First-principles data

[HSE06+D3] mercury selenogallate (HgGa2Se4) [C2/m, monoclinic]: cell volume V (28 atoms) = 681.2 Å³
[GGA-PBEsol] MgCuP [P63mc]: volume of the conventional unit cell (Z = 2) = 87.94 Å³
[optB86b-vdW] WSeS [P321]: volume of the conventional unit cell = 1569 Å³, number of formula units Z = 26
[PET-MAD-S 1.6 (machine-learned potential)] Ba5La [P4/mmm]: unit cell volume = 338.6 Å³, number of atoms in the cell = 6
[r²SCAN] Zr2Fe [I4/mcm, tetragonal]: conventional cell volume (12 atoms) = 222.9 Å³, volume per atom = 18.57 Å³
[MACE-MPA-0 (machine-learned potential)] TiSiC2 [P3m1]: cell volume V = 95.56 Å³, number of formula units Z = 2
[GGA-PBE] In3Ga2SbN6 [P3m1, trigonal]: cell volume (Z = 1) = 181.4 Å³
[GGA-PBEsol] HfZrGe2O8 [Amm2, orthorhombic]: unit cell volume = 251.9 Å³, number of formula units Z = 2
[rev-vdW-DF2] zirconium(IV) molybdate (ZrMo2O8) [C2/m, monoclinic]: conventional cell volume (Z = 2) = 350.9 Å³
[SevenNet-0 (machine-learned potential)] Co3Al4 [I4/mmm, tetragonal]: volume of the conventional unit cell = 176.7 Å³, number of atoms in the cell = 14
[MACE-MPA-0 (machine-learned potential)] ordered LiTa0.5Nb0.5O3 [C2, monoclinic]: unit cell volume (20 atoms) = 252.9 Å³
[BEEF-vdW] MoNb2Ru3 [P4/mmm, tetragonal]: conventional cell volume = 94.32 Å³, number of atoms in the cell = 6, volume per atom = 15.72 Å³